| crystal | space group | case | functional | cleavage energy [J/m^2] |
|---|---|---|---|---|
| HfZrTiTe6 | #8 | ultrathin sheet, layer number N = 1 | r²SCAN+D3(BJ) | 0.38 |
| CdBr2 | #166 | ultrathin sheet, thickness of 3 layers | CHGNet 0.3.0+D3(BJ) (machine-learned potential) | 0.21 |
| InPbClI2 | #63 | ultrathin sheet, layer number N = 1 | rVV10 | 0.48 |
| VTe2H | R3m | sheet, 3 layers | r²SCAN+D3(BJ) | 0.48 |